Computed values

AMSET without the carriers' screening of phonons (r²SCAN's bands fitted to HSE06's, with spin-orbit coupling) run on Pb2P2Se6 (P21/c) finished: μ_h (AMSET, 600 K) = 1 cm2/V·s, AMSET-calculated p-type power factor maximized over carrier concentration at 600 K = 3.3 μW/(cm K²), AMSET thermopower at 600 K for 10¹⁹ cm⁻³ hole doping = 537 μV/K, figure of merit zT at 600 K and optimal hole doping, using an assumed value of κ_l = 0.19, AMSET-calculated p-type mobility at 600 K along the axis with the second-highest mobility = 1 cm2/V·s, polar optical phonon scattering rate of holes in the pure crystal at 600 K = 638.7 per ps
AMSET without the carriers' screening of phonons (r²SCAN's bands fitted to HSE06's, with spin-orbit coupling) run on RaBaCe2As4 (radium barium cerium arsenide) (Imma), temperature: 600, bands: hse06, carriers: holes, doping: 19 finished: μ_h (AMSET, 600 K) = 7 cm2/V·s, AMSET-calculated p-type mobility at 600 K along the axis with the second-highest mobility = 7 cm2/V·s, fraction of hole scattering due to polar phonons in the pure crystal at 600 K = 95 %, polar optical phonon scattering rate of holes in the pure crystal at 600 K = 183.2 per ps, AMSET carrier mobility at a p-type doping level of 10¹⁹ cm⁻³ and T = 600 K = 7 cm2/V·s, AMSET-predicted p-type electrical conductivity at a carrier density of 10¹⁹ cm⁻³ and T = 600 K = 11 S/cm